DFT results

formula, symmetry, method, ΔHf [eV/atom]
YMgPt4Si2, Amm2, r²SCAN, -1.0